DFT results

r²SCAN predicts that Cu<sub>2</sub>Pd<sub>6</sub>V (C2/m) has a product of resistivity and electron mean free path along the least favourable axis of 28.4 ×10⁻¹⁶ Ω m².

r²SCAN gives Zn<sub>2</sub>IrLa (Cmcm) a product of resistivity and electron mean free path along the least favourable axis of 37.3 ×10⁻¹⁶ Ω m².

r²SCAN predicts that In<sub>2</sub>Pd<sub>13</sub> (P-1) has a product of resistivity and electron mean free path along the least favourable axis of 14.0 ×10⁻¹⁶ Ω m².

r²SCAN gives Mn12Ge4N3 (P4/m) a product of resistivity and electron mean free path along the least favourable axis of 35.3 ×10⁻¹⁶ Ω m².

r2SCAN+rVV10 predicts that RuAg<sub>6</sub>Cl<sub>12</sub> (R-3) has a product of resistivity and electron mean free path along the least favourable axis of 965 ×10⁻¹⁶ Ω m² and a spin polarization of the current of -1 %.

r²SCAN gives PdNbTa<sub>6</sub> (Cmmm) a product of resistivity and electron mean free path along the least favourable axis of 14.2 ×10⁻¹⁶ Ω m².

r²SCAN gives TaAs (P-6m2) a product of resistivity and electron mean free path along the least favourable axis of 77.3 ×10⁻¹⁶ Ω m².

r²SCAN predicts that SrNiZn11 (C2/m) has a product of resistivity and electron mean free path along the least favourable axis of 14.2 ×10⁻¹⁶ Ω m².